Sc<sub>2</sub>TiN<sub>3</sub> [I4/mmm, No. 139], (001) facet by RPBE (remark: on (001), N next to Sc, H to N and Sc) -> dissociative adsorption barrier of gas-phase NH<sub>3</sub> (RPBE) 0.47 eV, activation barrier E<sub>a</sub> for NH<sub>3</sub>(ads) dissociation calculated with the RPBE functional 0.77 eV, NH<sub>3</sub> dissociation TS energy (RPBE) 0.472 eV